First-principles data

[PET-MAD-S 1.6 (machine-learned potential)] BaSrAgP (F-43m): cell volume V (16 atoms) = 467.5 Å³
[HSEsol] NaBaP (P-62m): cell volume = 248.3 Å³, number of formula units Z = 3
[rev-vdW-DF2] Li2TiBr6 (P-31m): cell volume (9 atoms) = 226.7 Å³
[SevenNet-0 (machine-learned potential)] Ga4As3F3 (Cm): cell volume V = 399.9 Å³, number of formula units Z = 2, volume per atom = 19.99 Å³
[GGA-PBEsol] rhombohedral KIO3: conventional cell volume (hexagonal axes) = 258.0 Å³, number of atoms in the cell = 15
[r²SCAN] La3MnSi2 (Pnma): unit cell volume = 651.1 Å³, number of atoms in the cell = 24, volume per atom = 27.13 Å³
[r2SCAN+rVV10] Hg2(HF)(OH)2F2 (P21): volume of the conventional unit cell (Z = 4) = 462.8 Å³
[HSE06+D3(BJ)] Te2P2S (C2/m): cell volume V = 213.6 Å³, number of atoms in the cell = 10
[SevenNet-l3i5 (machine-learned potential)] Pb3CdSn2S6 (C2/m): conventional cell volume = 621.4 Å³, number of atoms in the cell = 24, volume per atom = 25.89 Å³
[GGA-PBEsol] Mg4PdAl (I422): volume of the conventional unit cell = 233.0 Å³, number of formula units Z = 2
[HISS] Ti2TaNbRu2Al10 (I4/mmm): unit cell volume = 484.4 Å³, number of formula units Z = 2
[GGA-PBE] rutile MgF2 (P4_2/mnm): cell volume V = 67.67 Å³, number of atoms in the cell = 6